Calculated properties

With r2SCAN+rVV10, we obtain for a neutral vacant sulfur site (site 2 of 2) in rhombohedral CsAcS2 (R3m, no. 160) (28-atom cell, from the pure elements) a defect formation energy of 5.34 eV.
With PBEsol, we obtain for a neutral Mn vacancy in MnHgSe2 (P63/mmc) (32-atom cell, from the pure elements) a defect formation energy of 2.47 eV.
Calculations on a neutral vacant calcium site in tetragonal Ca2SnGe2 (P4/mbm, no. 127) (Ca-rich) with r2SCAN yield a defect formation energy of 3.16 eV.
Calculations on a neutral vacant nitrogen site (next to 2 Hf and 4 Ti) in orthorhombic HfTi3C2N2 (Pmmm, no. 47) (32-atom cell, from the pure elements) with r2SCAN yield a defect formation energy of 3.22 eV.
Calculations on a neutral vacant zirconium site in hexagonal Zr5Sn4 (P63/mcm, no. 193) (site 6g at 0.28 0 0.25, Zr-rich) with r2SCAN yield a defect formation energy of 2.41 eV.
Calculations on a neutral vacant selenium site in a sheet of HfSeHBr (36-atom cell, from the pure elements) with WC (remark: doubtful: it includes the strain energy of another functional's geometry) yield a defect formation energy of 3.23 eV.
Calculations on a neutral vacant lanthanum site in hexagonal LaCo3Ga2 (P6/mmm, no. 191) (site 1a at 0 0 0, La-rich) with r2SCAN yield a defect formation energy of 2.19 eV.
Calculations on a neutral Mn vacancy in MnPd5Bi (P4/mmm) (28-atom cell, from the pure elements) with SevenNet-0 (machine-learned potential) yield a defect formation energy of 1.82 eV.
Calculations on a neutral Zr-on-Au antisite (next to 5 Au and 5 Zr) in Zr2PdAu3 (P4mm) (24-atom cell, from the pure elements) with WC (remark: doubtful: it includes the strain energy of another functional's geometry) yield a defect formation energy of 1.92 eV.
Calculations on a neutral vacant strontium site in orthorhombic SrAl2(PO4)2F2 (P212121, no. 19) (Sr-rich) with r2SCAN yield a defect formation energy of 11.74 eV.
Calculations on neutral antisite aluminum on the scandium sublattice in hexagonal ScAl2P3 (P-6m2, no. 187) (24-atom cell, from the pure elements) with PBEsol yield a defect formation energy of 2.83 eV.
With r2SCAN, we obtain for a neutral vacant sulfur site in tetragonal NaBa4SiS4 (I-4, no. 82) (S-rich) a defect formation energy of 4.89 eV.
Calculations on a neutral Ba interstitial in BaIrAlO6 (P312) (54-atom cell, from the pure elements) with LDA (remark: doubtful: it includes the strain energy of another functional's geometry) yield a defect formation energy of -5.31 eV.
Calculations on a neutral vacant magnesium site in orthorhombic Mg2MnN2 (Ibca, no. 73) (Mg-rich) with r2SCAN+rVV10 yield a defect formation energy of 3.08 eV.
With HSE06, we obtain for a neutral Al-on-Hf antisite in HfIr4Al3 (P4/mmm) (32-atom cell, from the pure elements) (remark: doubtful: it includes the strain energy of another functional's geometry) a defect formation energy of 0.52 eV.
Calculations on a neutral vacant mercury site (site 1 of 2) in tetragonal Hg3Zn4S7 (I-4m2, no. 119) (28-atom cell, from the pure elements) with r2SCAN yield a defect formation energy of 2.92 eV.
With AM05, we obtain for neutral antisite tantalum on the tungsten sublattice (next to 4 Ta, 1 V and 9 W) in tetragonal TaVW4 (P4/mmm, no. 123) (24-atom cell, from the pure elements) (remark: doubtful: it includes the strain energy of another functional's geometry) a defect formation energy of 0.11 eV.
With PET-OMat-S (machine-learned potential), we obtain for a neutral Ta interstitial in Ta4Nb2C3 (P31m) (27-atom cell, from the pure elements) a defect formation energy of 8.29 eV.
Calculations on a neutral vacant selenium site in orthorhombic Sc3As2Se (Immm, no. 71) (Se-rich) with r2SCAN yield a defect formation energy of 4.34 eV.
Calculations on a neutral vacant ruthenium site (next to 6 Ru, 2 Sb and 6 Ti) in orthorhombic Ti5Ru6Sb (Immm, no. 71) (24-atom cell, from the pure elements) with r2SCAN yield a defect formation energy of 1.42 eV.
Calculations on a neutral P interstitial in MnPt5P (P4/mmm) (28-atom cell, from the pure elements) with HSE06 (remark: doubtful: it includes the strain energy of another functional's geometry) yield a defect formation energy of 2.06 eV.
With PBEsol, we obtain for neutral antisite barium on the lithium sublattice in tetragonal NaLiBa2H6 (P4/mmm, no. 123) (40-atom cell, from the pure elements) a defect formation energy of 3.21 eV.
Calculations on neutral antisite tantalum on the molybdenum sublattice (site 2 of 2) in monoclinic TaWMo2N4 (C2, no. 5) (24-atom cell, from the pure elements) with optB88-vdW (remark: doubtful: it includes the strain energy of another functional's geometry) yield a defect formation energy of -1.69 eV.
Calculations on a neutral vacant silicon site (next to 6 Ti and 3 Zr) in trigonal ZrTiSi (P31m, no. 157) (27-atom cell, from the pure elements) with PET-MAD-S 1.6 (machine-learned potential) yield a defect formation energy of 3.54 eV.